According to r2SCAN+U, K₂TlUBr₈ (space group P2/m) has a sizes of spin moments (with spin-orbit coupling, Tl) of 0.19 μB and a sizes of spin moments (with spin-orbit coupling, U) of 1.81 μB.